Calculated properties

- Th7Co3 intermetallic (P6_3mc, No. 186): r2SCAN nearest neighbours (Th–Co) 2.75 Å
- Pd5Pt2 (C2/m): r2SCAN nearest neighbours (Pd–Pd) 2.76 Å, nearest neighbours (Pd–Pt) 2.76 Å, nearest neighbours (Pt–Pt) 2.76 Å